r2SCAN+U run on CoSn(BO3)2 in R-3 finished: shear modulus = 82 GPa, Young's modulus = 213 GPa
r2SCAN meta-GGA run on In3Sn in P4/mmm finished: permittivity at 633 nm (ε1) = -40, permittivity at 633 nm (ε2) = 20
r2SCAN+rVV10 run on Cs2NpO2S2 in C2/m finished: mean Bader basin volume (Cs) = 36.0 Å³, mean Bader basin volume (Np) = 16.4 Å³, mean Bader basin volume (O) = 16.2 Å³, mean Bader basin volume (S) = 33.2 Å³
r2SCAN meta-GGA run on NbO2 in Pa-3 finished: lowest optical phonon at the zone centre (negative if imaginary) = -152.5 cm⁻¹
r2SCAN+rVV10 run on Ba4InN in Cmcm finished: volume = 38 Å³ per atom
r2SCAN with HSE06 band edges run on Ba2Ge in Pnma, Y(Ba), site 4c at 0.15 0.25 0.58 (remark: further charges may be stable) finished: transition level above valence band (+1/0) = 0.31 eV, transition level below conduction band (+1/0) = 0.00 eV
RPBE run on ScCoSi in P4/nmm, (001) slab (remark: on (001), next to Sc and Si) finished: barrier to splitting adsorbed N2 in RPBE = 0.62 eV, transition-state energy for splitting N2 in RPBE = 0.31 eV
r2SCAN meta-GGA run on Mg2CoNiAs2 in Ibam finished: net moment = 0.0 μB per atom
DFT (PBEsol) run on YScHf in I4mm finished: lowest optical phonon at the zone centre (negative if imaginary) = 95.00 cm⁻¹, resistivity from phonons at 300 K (in the basal plane) = 83.74 μΩ cm, resistivity from phonons at 300 K (along c) = 144.8 μΩ cm, electron-phonon coupling constant λ = 0.965, electrons' mean free path at 300 K = 1.586 nm
PET-OMat-S (machine-learned potential) run on HfFeIrIn in F-43m finished: energy of formation = -0.4 eV per atom
r2SCAN meta-GGA run on Ca2Au3Sn in Pmm2 finished: field gradient Vzz (Sn) = 21.3 ×10²¹ V/m², field gradient's asymmetry (Sn) = 0.26
r2SCAN meta-GGA run on GdTaSi in P4/nmm finished: net moment = 2.6 μB per atom
HSE06 hybrid DFT run on glassy O0.6667Ge0.3333, H(i), mean over sites (remark: this method failed its lab check; a learned potential made the glass) finished: effective correlation energy U (charge 0) = -0.47 eV
r2SCAN+rVV10 with HSE06 band edges run on YAgTe2 in P-421m, Fe(Y), in the growth that favours it most (remark: further charges may be stable) finished: formation energy with Fermi level at valence band top (charge +1) = 1.89 eV, formation energy with Fermi level at valence band top (charge 0) = 1.19 eV, formation energy with Fermi level at valence band top (charge -1) = 1.45 eV, formation energy with Fermi level at valence band top (charge -2) = 2.75 eV
r2SCAN meta-GGA run on NpPd2Si2 in I4/mmm finished: interband ε2 (0.5 eV) = 60, interband ε2 (0.75 eV) = 42, interband ε2 (1 eV) = 29, interband ε2 (1.25 eV) = 23, interband ε2 (1.5 eV) = 19, interband ε2 (2 eV) = 13
r2SCAN meta-GGA run on V12RhSi3 in Pmmm finished: elastic constant (C11) = 347 GPa, elastic constant (C12) = 139 GPa, elastic constant (C13) = 151 GPa, elastic constant (C22) = 371 GPa, elastic constant (C23) = 131 GPa, elastic constant (C33) = 365 GPa
r2SCAN meta-GGA run on La2Pd3Zn4Ga in P-4m2 finished: states at the Fermi level = 0.53 per eV per atom
r2SCAN meta-GGA run on NiCu5Ga2 in P4/mmm finished: electrons per atom (filled shells, Ga 4p) = 2.8, band centre from the Fermi level (filled shells, Ga 4p) = -4.15 eV
r2SCAN meta-GGA run on CsSbTeO6 in P312 finished: field gradient Vzz (Cs) = -13.8 ×10²¹ V/m², field gradient's asymmetry (Cs) = 0.00, quadrupole coupling size (Cs) = 1.15 MHz, highest NQR line (Cs) = 0.246 MHz, field gradient Vzz (Sb) = 4.52 ×10²¹ V/m², field gradient's asymmetry (Sb) = 0.00
r2SCAN meta-GGA run on Sr2PtSbO6 in C2/m finished: highest phonon frequency = 766 cm-1, mean phonon frequency = 324 cm-1, Debye temperature of the mean phonon frequency = 621 K, widest phonon gap = 58 cm-1, zero point energy = 60.2 meV/atom, isochoric specific heat at 298 K = 0.337 J/(g K)
r2SCAN with HSE06 band edges run on ordered Mg0.25Zn0.75S in I-42m, Mg-site vanadium, in the growth that favours it most finished: formation energy with Fermi level in mid gap = 0.89 eV
PET-OMat-S+D3(BJ) (machine-learned potential) run on ordered Cs0.5Rb0.5Te in Pmc21 finished: lowest optical phonon at the zone centre (negative if imaginary) = 26.25 cm⁻¹
r2SCAN meta-GGA run on Sr17Ca12 in I-43m finished: volume = 52 Å³ per atom
r2SCAN meta-GGA run on B20 RhGe in P213 finished: unscreened plasma energy of free electrons = 1.74 eV, sunlight absorbed by an opaque piece = 52 %, daylight through a 10 nm film = 17 %, mean interband ε2 from 800 to 2500 nm = 28
r2SCAN meta-GGA run on Ni2GaGe2 in P3m1 finished: volume = 14 Å³ per atom
r2SCAN meta-GGA run on Rh5Sn in Cmmm finished: energy of formation = -0.2 eV per atom
r2SCAN meta-GGA run on CaRhPd in Imma finished: reflectance (450 nm) = 58 %, reflectance (550 nm) = 60 %, reflectance (633 nm) = 67 %, reflectance (650 nm) = 68 %
r2SCAN+rVV10 run on TaPdSe5 in Cmcm finished: mean interband ε2 from 800 to 2500 nm = 22
r2SCAN meta-GGA run on Ca2Ir3PtSi4 in P-4m2 finished: nearest neighbours (Ir–Si) = 2.40 Å, nearest neighbours (Pt–Si) = 2.45 Å, nearest neighbours (Ca–Ir) = 3.12 Å
r2SCAN meta-GGA run on ordered Mo3Ge0.75Si0.25 in Pmmm finished: resistivity times mean free path along worst axis = 11.2 ×10⁻¹⁶ Ω m²
r2SCAN meta-GGA run on CaNiBN in P4/nmm finished: density = 4.40 g/cm³, cohesive energy = 5.41 eV/atom, states at Fermi level = 0.117 per eV per atom [measured: density = 4.309 g/cm³ (tetragonal, from X-ray cell)]
r2SCAN with HSE06 band edges run on antifluorite Be2C, B(C), in the growth that favours it most finished: formation energy with Fermi level at valence band top (charge 0) = 1.59 eV, formation energy with Fermi level at valence band top (charge -1) = 1.64 eV